With r2SCAN meta-GGA, we obtain for PbSnHgTe₃ (Imm2) a unit cell volume of 381.0 Å³ and a number of atoms in the cell of 12.